Computed values

According to r2SCAN+rVV10, orthorhombic FrP₅ (space group Pmc2₁) has a formation energy of -0.3 eV atom⁻¹.